{"formula": "HfFe₃As₄", "sg": "P3̄m1, no. 164", "xc": "r2SCAN+rVV10", "magnetic moment per formula unit [μB]": 0.00}
{"formula": "K₂V₂Al₂O₇", "sg": "Cm, no. 8", "xc": "PBE+U", "remark": "another spin order may be lower", "magnetic moment per formula unit [μB]": 4.00}
{"formula": "GaTi₄Se₈I", "sg": "R3m, no. 160", "xc": "r2SCAN+rVV10", "remark": "the magnetic order is undecided", "magnetic moment per formula unit [μB]": 2.00}
{"formula": "B2SeS", "sg": "R-3m", "xc": "r²SCAN", "magnetic moment per formula unit [μB]": 0.00}
{"formula": "Y₂RuMnO₆", "sg": "Fm3̄m, no. 225", "xc": "DFT-LDA", "remark": "another spin order may be lower", "magnetic moment per formula unit [μB]": 3.86}
{"formula": "Ni₆CuCo", "sg": "P4/mmm, no. 123", "xc": "WC", "remark": "other calculations of this phase find no net moment", "magnetic moment per formula unit [μB]": 5.33}
{"formula": "Tl₂Cd₂TeO₆", "sg": "C2/m, no. 12", "xc": "HSE", "magnetic moment per formula unit [μB]": 0.00}
{"formula": "Hf₂Cr₂C₃", "sg": "C2/m, no. 12", "xc": "r²SCAN", "magnetic moment per formula unit [μB]": 0.00}
{"formula": "barium hexafluoroiridate(IV) (BaIrF₆)", "sg": "R3̄m, no. 166", "xc": "GGA-PBEsol", "magnetic moment per formula unit [μB]": 1.00}
{"formula": "Sr₂Mn₁₂P₇", "sg": "P6̄, no. 174", "xc": "r²SCAN", "magnetic moment per formula unit [μB]": 2.17}
{"formula": "L12 Fe3Ga", "sg": "Pm-3m", "xc": "HSE", "magnetic moment per formula unit [μB]": 8.10}
{"formula": "TiAu₂", "sg": "Cmcm, no. 63", "xc": "r²SCAN", "magnetic moment per formula unit [μB]": 0.00}
{"formula": "VO(SeO4)", "sg": "C2/c", "xc": "r²SCAN", "magnetic moment per formula unit [μB]": 0.00}
{"formula": "hydridosilsesquioxane (H₂Si₂O₃)", "sg": "R3̄, no. 148", "xc": "r2SCAN+rVV10", "magnetic moment per formula unit [μB]": 0.00}
{"formula": "CaYHf₂N₄", "sg": "P2/m, no. 10", "xc": "r²SCAN", "magnetic moment per formula unit [μB]": 0.00}
{"formula": "terbium diboride (TbB₂)", "sg": "P6/mmm, no. 191", "xc": "LDA+U", "remark": "other calculations of this phase find no net moment", "magnetic moment per formula unit [μB]": 6.32}
{"formula": "CsCuMnF₆", "sg": "P1̄, no. 2", "xc": "r2SCAN+U", "magnetic moment per formula unit [μB]": 3.00}
{"formula": "Ti₃N", "sg": "P6₃22, no. 182", "xc": "r²SCAN", "magnetic moment per formula unit [μB]": 0.00}
{"formula": "Ba₂Mn₂CuAlAs₄", "sg": "P4̄m2, no. 115", "xc": "r²SCAN", "magnetic moment per formula unit [μB]": 0.00}
{"formula": "Sr2NiO3F", "sg": "P4/nmm", "xc": "GGA-PBEsol", "remark": "another spin order may be lower", "magnetic moment per formula unit [μB]": 0.95}
{"formula": "Zr₂Co₂In", "sg": "P4/mbm, no. 127", "xc": "r²SCAN", "magnetic moment per formula unit [μB]": 0.00}
{"formula": "Cr₄GeSe₈", "sg": "R3̄m, no. 166", "xc": "r²SCAN", "magnetic moment per formula unit [μB]": 10.25}
{"formula": "K₂BaIrO₄", "sg": "I4̄m2, no. 119", "xc": "AK13", "magnetic moment per formula unit [μB]": 0.00}
{"formula": "K₂TlAsS₃", "sg": "Cm, no. 8", "xc": "r2SCAN+rVV10", "magnetic moment per formula unit [μB]": 0.00}
{"formula": "Ce2AgAuSi2", "sg": "P3m1", "xc": "PBEsol+SOC", "remark": "another spin order may be lower", "magnetic moment per formula unit [μB]": 1.78}
{"formula": "Li₂FeInO₄", "sg": "Pmm2, no. 25", "xc": "r²SCAN", "magnetic moment per formula unit [μB]": 0.00}
{"formula": "K2O3(ClO4)", "sg": "Pmn21", "xc": "r²SCAN", "remark": "the magnetic order is undecided", "magnetic moment per formula unit [μB]": 1.0}
{"formula": "Hf₅PdZn₄", "sg": "P4/mmm, no. 123", "xc": "r²SCAN", "magnetic moment per formula unit [μB]": 0.00}
{"formula": "Ba₇CaTi₈O₂₄", "sg": "R3m, no. 160", "xc": "r2SCAN+rVV10", "magnetic moment per formula unit [μB]": 0.00}
{"formula": "strontium thioaluminate (SrAl₂S₄)", "sg": "I422, no. 97", "xc": "r²SCAN", "magnetic moment per formula unit [μB]": 0.00}
{"formula": "Cs2Co3ZrF12", "sg": "R-3m", "xc": "r²SCAN", "remark": "another spin order may be lower", "magnetic moment per formula unit [μB]": 3.01}
{"formula": "Gd2RuO5", "sg": "P21/c", "xc": "r²SCAN", "remark": "the magnetic order is undecided", "magnetic moment per formula unit [μB]": 2.0}